First-principles data

monocalcium aluminate (P2$_{1}$/m) by r2SCAN → ρ 3.48 g/cc, energy relative to competing phases 12 meV per atom, atomisation energy per atom 6.26 eV/atom [observed: CaAl2O4 (P21/c): density = 2.98 g/cm³ (printed as relative density)]
Ti$_{2}$AlN MAX phase by r2SCAN → ρ 4.335 g/cc, mean NN distance 2.266 Å, lattice parameter a 2.981 Å, length of lattice vector c 13.62 Å, average distance between Al and its 12 nearest neighbours 2.900 Å [observed: density = 4.3 g/cm³, a = 2.98, c = 13.61 Å (MAX phase)]